Simulation summary

AgF6Tl2 (P42/mnm) by r2SCAN meta-GGA => E_above_hull 82 meV per atom, cohesive energy E_c 3.13 eV/atom, total density of states (TDOS) at E_F 0.14 per eV per atom, bare electronic specific heat coefficient γ 3.06 mJ/(mol K²), mass density 6.85 g/cm³, ΔH_f (incl. SOC) -1.727 eV/atom
AlF9Li2Na3 (P-3m1) by r2SCAN meta-GGA => E_above_hull 71 meV per atom, cohesive energy E_c 4.24 eV/atom, total density of states (TDOS) at E_F 0.15 per eV per atom, bare electronic specific heat coefficient γ 5.4 mJ/(mol K²), mass density 2.93 g/cm³
Au5Si (P1) by r2SCAN meta-GGA => E_above_hull 51 meV per atom, cohesive energy E_c 3.59 eV/atom, total density of states (TDOS) at E_F 0.23 per eV per atom, bare electronic specific heat coefficient γ 3.24 mJ/(mol K²), mass density 15.1 g/cm³, ΔH_f (incl. SOC) 0.032 eV/atom
Ca2FeO4 (I41/acd) by r2SCAN+U => E_above_hull 5 meV per atom, total density of states (TDOS) at E_F 0.10 per eV per atom, bare electronic specific heat coefficient γ 1.61 mJ/(mol K²), mass density 3.99 g/cm³
LaAuSi2 (Cmcm) by r2SCAN meta-GGA => E_above_hull 50 meV per atom, cohesive energy E_c 4.86 eV/atom, total density of states (TDOS) at E_F 0.28 per eV per atom, bare electronic specific heat coefficient γ 2.60 mJ/(mol K²), mass density 7.88 g/cm³, ΔH_f (incl. SOC) -0.718 eV/atom
Al3CaPd2 (Cmcm) by r2SCAN meta-GGA => E_above_hull 71 meV per atom, cohesive energy E_c 4.25 eV/atom, total density of states (TDOS) at E_F 0.39 per eV per atom, bare electronic specific heat coefficient γ 5.46 mJ/(mol K²), mass density 5.00 g/cm³
ScY2Zn6 (P6/mmm) by r2SCAN meta-GGA => E_above_hull 31 meV per atom, cohesive energy E_c 2.76 eV/atom, total density of states (TDOS) at E_F 0.56 per eV per atom, bare electronic specific heat coefficient γ 11.88 mJ/(mol K²), mass density 5.96 g/cm³
Rh3IrPt4 (I4/mmm) by r2SCAN meta-GGA => E_above_hull 50 meV per atom, cohesive energy E_c 5.76 eV/atom, total density of states (TDOS) at E_F 1.49 per eV per atom, bare electronic specific heat coefficient γ 28.08 mJ/(mol K²), mass density 18.28 g/cm³, ΔH_f (incl. SOC) 0.001 eV/atom
BaInSe2 (P21/c) by r2SCAN+rVV10 => E_above_hull 149 meV per atom, cohesive energy E_c 3.96 eV/atom, total density of states (TDOS) at E_F 0.12 per eV per atom, bare electronic specific heat coefficient γ 1.12 mJ/(mol K²), mass density 5.07 g/cm³
Cu2LaSi2 (I4/mmm) by r2SCAN meta-GGA => E_above_hull 0.0 meV per atom, cohesive energy E_c 4.83 eV/atom, total density of states (TDOS) at E_F 0.28 per eV per atom, bare electronic specific heat coefficient γ 3.30 mJ/(mol K²), mass density 6.28 g/cm³ [observed: Sommerfeld coefficient = 4 mJ/(mol K²) (ThCr2Si2 type, approximate)]
AlLa2Ni2Zn3 (Cm) by r2SCAN meta-GGA => E_above_hull 17 meV per atom, cohesive energy E_c 3.59 eV/atom, total density of states (TDOS) at E_F 0.36 per eV per atom, bare electronic specific heat coefficient γ 6.88 mJ/(mol K²), mass density 6.90 g/cm³
NiSc2 (Pnma) by r2SCAN meta-GGA => E_above_hull 0.0 meV per atom, cohesive energy E_c 4.57 eV/atom, total density of states (TDOS) at E_F 1.05 per eV per atom, bare electronic specific heat coefficient γ 7.41 mJ/(mol K²), mass density 4.41 g/cm³ [observed: NiSc2 (fcc, Fd-3m): Sommerfeld coefficient = 14.4 mJ/(mol K²)]
GeRh7 (Fm-3m) by r2SCAN meta-GGA => E_above_hull 36 meV per atom, cohesive energy E_c 5.38 eV/atom, total density of states (TDOS) at E_F 0.87 per eV per atom, bare electronic specific heat coefficient γ 16.32 mJ/(mol K²), mass density 11.96 g/cm³
Ni8Rh2Sn (C2/m) by r2SCAN meta-GGA => E_above_hull 91 meV per atom, cohesive energy E_c 4.68 eV/atom, total density of states (TDOS) at E_F 1.08 per eV per atom, bare electronic specific heat coefficient γ 27.8 mJ/(mol K²), mass density 10.01 g/cm³, ΔH_f (incl. SOC) -0.013 eV/atom
CoNbNiRu (Pmmm) by r2SCAN meta-GGA => E_above_hull 27 meV per atom, cohesive energy E_c 5.72 eV/atom, total density of states (TDOS) at E_F 0.54 per eV per atom, bare electronic specific heat coefficient γ 5.12 mJ/(mol K²), mass density 9.94 g/cm³
Au6In2Si (R-3m) by r2SCAN meta-GGA => E_above_hull 50 meV per atom, cohesive energy E_c 3.42 eV/atom, total density of states (TDOS) at E_F 0.31 per eV per atom, bare electronic specific heat coefficient γ 6.57 mJ/(mol K²), mass density 13.69 g/cm³, ΔH_f (incl. SOC) -0.089 eV/atom